Computed values

Ca2Ag3Ge (space group Fmmm) by DFT (r2SCAN) => resistivity times mean free path along worst axis 30.3 ×10⁻¹⁶ Ω m²